With r2SCAN + SOC, we obtain for Nb₂Co₂Au in P4/mbm an orbital magnetic moment of niobium with spins along c of 0.000 μ_B, a Nb orbital moment for magnetization along the a axis of -0.002 μ_B and a Co orbital moment for magnetization along the a axis of 0.043 μ_B.
With r2SCAN, we obtain for Fe₃NiPt₄ in Pmma a maximum ρλ over the transport axes of 16.3 ×10⁻¹⁶ Ω m² and a spin polarization P of the electric current of 83 %.
With PET-OMAD-S (machine-learned potential), we obtain for BaCaAl₄Se₄Te₄ in C222 (uniaxial strain ε = +1.5% along [010]) a strain energy per atom of 0.758 meV/atom and a tension-positive uniaxial stress of 0.538 GPa.
With r2SCAN+rVV10, we obtain for RbAgMgSe₂ in Cmme a 44 component of the elastic stiffness tensor in Voigt notation of 7.6 GPa, a 55 component of the elastic stiffness tensor in Voigt notation of 9.9 GPa and a 66 component of the elastic stiffness tensor in Voigt notation of 6.4 GPa.
Calculations on PbFePtO6 in P-3 with HSE06 yield a theoretical lowest direct bandgap of 1.38 eV.
With r2SCAN with HSE06 band edges, we obtain for the point defect Li_Cd in Cd₂ZnO₃ in Imm2 (under the most favorable growth conditions for the defect) (remark: further charges may be stable) an E_form at the VBM (q = +1) of 2.06 eV, an E_form at the VBM (q = 0) of 1.77 eV and an E_form at the VBM (q = -1) of 1.98 eV.
With r2SCAN, we obtain for TiTa3Ga2C2 in P3m1 an average QTAIM atomic volume of Ti of 9.6 Å3, an average QTAIM atomic volume of Ta of 13.8 Å3, an average QTAIM atomic volume of Ga of 19.1 Å3 and an average QTAIM atomic volume of C of 11.4 Å3.
With r2SCAN, we obtain for Fe₄Ni₅Zn in Pmmm a density of states at the Fermi energy of 0.51 per eV per atom.
With HSE06, we obtain for wurtzite-derived CdGeN₂ a theoretical lowest direct bandgap of 2.26 eV and a theoretical band gap with SOC of 2.26 eV.
With r2SCAN+rVV10, we obtain for Fr₂Ag₂ZrSe₄ in C222 (300 K) a frequency at which the normalised accumulated lattice thermal conductivity for 100 nm crystallites reaches 50% of 29 1/cm and a frequency at which the normalised accumulated lattice thermal conductivity for 100 nm crystallites reaches 90% of 84 1/cm.
Calculations on TiCrB₄ in Immm with r2SCAN yield a principal component of the electric field gradient at the titanium site of 0.96 ×10²¹ V/m², a ηQ(Ti) of 0.29, an absolute value of eQV_zz/h at the titanium nucleus of 5.74 MHz, a highest Ti NQR frequency of 1.22 MHz, a principal component of the electric field gradient at the chromium site of -2.28 ×10²¹ V/m² and a ηQ(Cr) of 0.08.
Calculations on YCu₄Au in F4̄3m with r2SCAN yield a wavelength of the reflectance dip of 670 nm and a reflectance at the dip minimum of 39 %.
Calculations on the (010) surface of LaAg2F6 in C2/m (ending in LaAg2F6 over LaAg2F6) with r2SCAN yield a vertical relaxation of surface silver (negative towards the centre of the slab) of 0.04 Å and a vertical relaxation of surface lanthanum (negative towards the centre of the slab) of -0.23 Å.
With rVV10, we obtain for Pt₃TeSSe₄ in Cm a cell volume per atom of 22.3 Å³ per atom.
With PBEsol, we obtain for the (0 1 0) face of BaZn₂O₃ in Cmc2₁ a surface energy σ of 0.65 J m⁻².
Calculations on AgCuTiS3 in P21/m with r2SCAN yield an electron density-of-states effective mass of 3.7 m0, a 300 K effective density of conduction-band states NC of 1.8e+20 per cm³, a CB1–CB2 separation of 0.08 eV, an effective mass (holes) of 0.77 m0, an effective hole mass for density of states calculations of 1.0 m0 and a valence band effective density of states Nv at 300 K of 2.5e+19 per cm³.